DFT results

r2SCAN+rVV10 run on Cs2MgSnBr6 (Fm-3m) finished: highest Br NQR frequency = 74.6 MHz
r2SCAN+U+rVV10 run on MnAu2F8 (P-1) finished: highest Mn NQR frequency = 3.09 MHz
DFT-r2SCAN run on Ra2RhNbO6 (No. 225) finished: highest O NQR frequency = 1.67 MHz
r2SCAN+rVV10 run on Cs2SrCaCl6 (No. 225) finished: highest Cl NQR frequency = 2.05 MHz